{"compound": "CoSbP", "space_group": "P21/c", "method": "HSE06+SOC", "thermoelectric power of the undoped crystal at room temperature with density-of-states scattering [μV/K]": 330, "thermoelectric power of the undoped crystal at 600 K with density-of-states scattering [μV/K]": 223, "thermoelectric power of the undoped crystal at 900 K with density-of-states scattering [μV/K]": 178}
{"compound": "TeSe2", "space_group": "P21", "method": "r2SCAN+SOC", "remark": "The undoped crystal's own electrons and holes change the coefficient by 10 μV/K or more up to 10¹⁸ per cm³ at 900 K, and the second set's often at heavier doping and lower temperature too. Those values hang on the gap, and on giving electrons and holes the same relaxation time. r2SCAN usually makes a gap too narrow. HSE06 gives these bands a gap of 1.25 eV", "thermoelectric power of the undoped crystal at 600 K with density-of-states scattering [μV/K]": 341, "thermoelectric power of the undoped crystal at 900 K with density-of-states scattering [μV/K]": 278}
{"compound": "Zr2Al4C5", "space_group": "R-3m", "method": "r2SCAN+SOC", "remark": "The undoped crystal's own electrons and holes change the coefficient by 10 μV/K or more up to 10²¹ per cm³ at 300 K, up to 10²¹ at 600 K and up to 10²¹ at 900 K, and the second set's often at heavier doping and lower temperature too. Those values, of which some even have their sign reversed, hang on the overlap, and on giving electrons and holes the same relaxation time. r2SCAN can close a real gap. HSE06 gives these bands no gap", "thermoelectric power of the undoped crystal at room temperature with density-of-states scattering [μV/K]": -18, "thermoelectric power of the undoped crystal at 600 K with density-of-states scattering [μV/K]": -44, "thermoelectric power of the undoped crystal at 900 K with density-of-states scattering [μV/K]": -59}
{"compound": "TlLuS2", "space_group": "R-3m", "method": "r2SCAN+SOC", "thermoelectric power of the undoped crystal at 900 K with density-of-states scattering [μV/K]": 674}
{"compound": "BaSrAs2", "space_group": "P-62m", "method": "HSE06+SOC", "thermoelectric power of the undoped crystal at 600 K with density-of-states scattering [μV/K]": -379, "thermoelectric power of the undoped crystal at 900 K with density-of-states scattering [μV/K]": -274}
{"compound": "Ca5Ge3", "space_group": "I4/mcm", "method": "r2SCAN+SOC", "remark": "The undoped crystal's own electrons and holes change the coefficient by 10 μV/K or more up to 10²¹ per cm³ at 300 K, up to 10²¹ at 600 K and up to 10²¹ at 900 K, and the second set's often at heavier doping and lower temperature too. Those values, of which some even have their sign reversed, hang on the overlap, and on giving electrons and holes the same relaxation time. r2SCAN can close a real gap. HSE06 gives these bands no gap", "thermoelectric power of the undoped crystal at room temperature with density-of-states scattering [μV/K]": -89, "thermoelectric power of the undoped crystal at 600 K with density-of-states scattering [μV/K]": -61, "thermoelectric power of the undoped crystal at 900 K with density-of-states scattering [μV/K]": -59}
{"compound": "Ba8Bi4OF2", "space_group": "I4/mmm", "method": "HSE06+SOC", "thermoelectric power of the undoped crystal at room temperature with density-of-states scattering [μV/K]": 562, "thermoelectric power of the undoped crystal at 600 K with density-of-states scattering [μV/K]": 253, "thermoelectric power of the undoped crystal at 900 K with density-of-states scattering [μV/K]": 148}
{"compound": "ZrGeTe", "space_group": "P4/nmm", "method": "r2SCAN+SOC", "remark": "The undoped crystal's own electrons and holes change the coefficient by 10 μV/K or more up to 10²¹ per cm³ at 300 K, up to 10²¹ at 600 K and up to 10²¹ at 900 K, and the second set's often at heavier doping and lower temperature too. Those values, of which some even have their sign reversed, hang on the overlap, and on giving electrons and holes the same relaxation time. r2SCAN can close a real gap. HSE06 gives these bands no gap", "thermoelectric power of the undoped crystal at 600 K with density-of-states scattering [μV/K]": 12, "thermoelectric power of the undoped crystal at 900 K with density-of-states scattering [μV/K]": 17}